monoclinic NiCo2Te4 (C2/m, no. 12) by DFT (r2SCAN) → elastic constant (C11) 113 GPa, elastic constant (C12) 35.5 GPa, elastic constant (C13) 40.0 GPa, elastic constant (C22) 149 GPa, elastic constant (C23) 58.0 GPa, elastic constant (C33) 134 GPa
monoclinic GaCrO3 (C2/c, no. 15) by r²SCAN+U → elastic constant (C11) 282 GPa, elastic constant (C12) 138 GPa, elastic constant (C13) 129 GPa, elastic constant (C22) 310 GPa, elastic constant (C23) 137 GPa, elastic constant (C33) 338 GPa
cubic Pt7Ge (Fm-3m, no. 225) by DFT (r2SCAN) → elastic constant (C11) 306 GPa, elastic constant (C12) 222 GPa, elastic constant (C44) 48.5 GPa
orthorhombic LaGaAl2 (Amm2, no. 38) by DFT (r2SCAN) → elastic constant (C11) 157 GPa, elastic constant (C12) 35.6 GPa, elastic constant (C13) 37.7 GPa, elastic constant (C22) 106 GPa, elastic constant (C23) 48.0 GPa, elastic constant (C33) 101 GPa
FeNbO4 (C2/m) by r²SCAN+U → elastic constant (C44) 44.2 GPa, elastic constant (C55) 48.6 GPa, elastic constant (C66) 50.6 GPa, elastic constant (C15) -2.4 GPa, elastic constant (C25) -6.2 GPa, elastic constant (C35) 6.5 GPa
tetragonal MgZr2Pt (P4mm, no. 99) by DFT (r2SCAN) → elastic constant (C11) 165 GPa, elastic constant (C12) 74.7 GPa, elastic constant (C13) 78.0 GPa, elastic constant (C33) 107 GPa, elastic constant (C44) 66.3 GPa, elastic constant (C66) 55.5 GPa
orthorhombic Ho3GaS6 (Cmc2_1, no. 36) by DFT (r2SCAN) → elastic constant (C11) 148 GPa, elastic constant (C12) 38.7 GPa, elastic constant (C13) 45.1 GPa, elastic constant (C22) 121 GPa, elastic constant (C23) 36.2 GPa, elastic constant (C33) 147 GPa
La4O4Se2S (Amm2) by DFT (r2SCAN) → elastic constant (C11) 142 GPa, elastic constant (C12) 48.4 GPa, elastic constant (C13) 49.8 GPa, elastic constant (C22) 174 GPa, elastic constant (C23) 60.2 GPa, elastic constant (C33) 120 GPa
tetragonal Sc2Cu2In (P4/mbm, no. 127) by DFT (r2SCAN) → elastic constant (C11) 161 GPa, elastic constant (C12) 61.0 GPa, elastic constant (C13) 70.0 GPa, elastic constant (C33) 123 GPa, elastic constant (C44) 61.9 GPa, elastic constant (C66) 50.6 GPa
orthorhombic Sr4Zn3Ga (Pmm2, no. 25) by DFT (r2SCAN) → elastic constant (C11) 62.9 GPa, elastic constant (C12) 17.2 GPa, elastic constant (C13) 16.2 GPa, elastic constant (C22) 41.8 GPa, elastic constant (C23) 25.2 GPa, elastic constant (C33) 37.0 GPa
tetragonal TaNbSi2Sb2 (P4mm, no. 99) by DFT (r2SCAN) → elastic constant (C11) 265 GPa, elastic constant (C12) 83.9 GPa, elastic constant (C13) 83.4 GPa, elastic constant (C33) 271 GPa, elastic constant (C44) 108 GPa, elastic constant (C66) 133 GPa
InTe2 (C2/m) by r²SCAN+rVV10 → elastic constant (C44) 7.8 GPa, elastic constant (C55) 11.6 GPa, elastic constant (C66) 9.7 GPa, elastic constant (C25) -5.6 GPa
tetragonal Ba5Pd2In (I4/mcm, no. 140) by DFT (r2SCAN) → elastic constant (C11) 32.2 GPa, elastic constant (C12) 23.4 GPa, elastic constant (C13) 15.5 GPa, elastic constant (C33) 35.8 GPa, elastic constant (C44) 12.7 GPa, elastic constant (C66) 10.4 GPa
tetragonal YRh4CuGa2 (P4/mmm, no. 123) by DFT (r2SCAN) → elastic constant (C11) 274 GPa, elastic constant (C12) 116 GPa, elastic constant (C13) 140 GPa, elastic constant (C33) 252 GPa, elastic constant (C44) 70.5 GPa, elastic constant (C66) 64.3 GPa
monoclinic Pt2InBi2 (P2_1/m, no. 11) by DFT (r2SCAN) → elastic constant (C44) 29.9 GPa, elastic constant (C55) 35.4 GPa, elastic constant (C66) 6.4 GPa, elastic constant (C15) -5.6 GPa, elastic constant (C25) -5.5 GPa, elastic constant (C35) 5.9 GPa
monoclinic Sc5PSe5 (C2/m, no. 12) by DFT (r2SCAN) → elastic constant (C11) 148 GPa, elastic constant (C12) 30.3 GPa, elastic constant (C13) 42.4 GPa, elastic constant (C22) 188 GPa, elastic constant (C23) 29.6 GPa, elastic constant (C33) 152 GPa
orthorhombic Ca4Cu3Zn (Pmm2, no. 25) by DFT (r2SCAN) → elastic constant (C44) 23.3 GPa, elastic constant (C55) 22.8 GPa, elastic constant (C66) 22.4 GPa
Ga2SbTe4 (P4/nnc) by r²SCAN+rVV10 → elastic constant (C11) 44.7 GPa, elastic constant (C12) 5.5 GPa, elastic constant (C13) 10.0 GPa, elastic constant (C33) 67.0 GPa, elastic constant (C44) 15.9 GPa, elastic constant (C66) 15.1 GPa
orthorhombic YPO (Pnma, no. 62) by DFT (r2SCAN) → elastic constant (C44) 114 GPa, elastic constant (C55) 80.8 GPa, elastic constant (C66) 76.9 GPa
tetragonal Sc2PtSi2 (P4/mbm, no. 127) by DFT (r2SCAN) → elastic constant (C11) 259 GPa, elastic constant (C12) 114 GPa, elastic constant (C13) 79.1 GPa, elastic constant (C33) 221 GPa, elastic constant (C44) 95.6 GPa, elastic constant (C66) 108 GPa
monoclinic Sr2GeAsN (P2_1/m, no. 11) by DFT (r2SCAN) → elastic constant (C46) 5.7 GPa
hexagonal SrBi4Si3O13 (P6_3, no. 173) by DFT (r2SCAN) → elastic constant (C11) 157 GPa, elastic constant (C12) 47.7 GPa, elastic constant (C13) 41.9 GPa, elastic constant (C33) 124 GPa, elastic constant (C44) 43.4 GPa
Li5TaO5 (C2/m) by DFT (r2SCAN) → elastic constant (C44) 60.8 GPa, elastic constant (C55) 56.4 GPa, elastic constant (C66) 92.8 GPa, elastic constant (C15) 1.4 GPa, elastic constant (C25) 16.6 GPa, elastic constant (C35) -12.4 GPa
cubic TlFeC3O4N (P2_13, no. 198) by DFT (r2SCAN) → elastic constant (C11) 19.9 GPa, elastic constant (C12) 7.9 GPa, elastic constant (C44) 3.6 GPa
Sc2Zr (C2/m) by DFT (r2SCAN) → elastic constant (C46) -0.7 GPa
monoclinic CoNi (C2, no. 5) by DFT (r2SCAN) → elastic constant (C11) 364 GPa, elastic constant (C12) 187 GPa, elastic constant (C13) 131 GPa, elastic constant (C22) 358 GPa, elastic constant (C23) 120 GPa, elastic constant (C33) 407 GPa
monoclinic Cu2SiS3 by DFT (r2SCAN) → elastic constant (C11) 140 GPa, elastic constant (C12) 62.9 GPa, elastic constant (C13) 51.3 GPa, elastic constant (C22) 141 GPa, elastic constant (C23) 52.2 GPa, elastic constant (C33) 168 GPa
tetragonal Ir4CuAl5 (P4/mmm, no. 123) by DFT (r2SCAN) → elastic constant (C11) 377 GPa, elastic constant (C12) 142 GPa, elastic constant (C13) 166 GPa, elastic constant (C33) 308 GPa, elastic constant (C44) 138 GPa, elastic constant (C66) 135 GPa
monoclinic La3Pt8Ge3 (C2/m, no. 12) by DFT (r2SCAN) → elastic constant (C46) 9.4 GPa
orthorhombic Pd6Cu5In (Cmmm, no. 65) by DFT (r2SCAN) → elastic constant (C11) 270 GPa, elastic constant (C12) 76.8 GPa, elastic constant (C13) 153 GPa, elastic constant (C22) 270 GPa, elastic constant (C23) 152 GPa, elastic constant (C33) 194 GPa
tetragonal LaRuPN (P4/nmm, no. 129) by DFT (r2SCAN) → elastic constant (C11) 288 GPa, elastic constant (C12) 119 GPa, elastic constant (C13) 107 GPa, elastic constant (C33) 358 GPa, elastic constant (C44) 84.4 GPa, elastic constant (C66) 128 GPa
tetragonal LaNi9Si4 (I4/mcm, no. 140) by DFT (r2SCAN) → elastic constant (C11) 277 GPa, elastic constant (C12) 178 GPa, elastic constant (C13) 126 GPa, elastic constant (C33) 323 GPa, elastic constant (C44) 63.9 GPa, elastic constant (C66) 82.3 GPa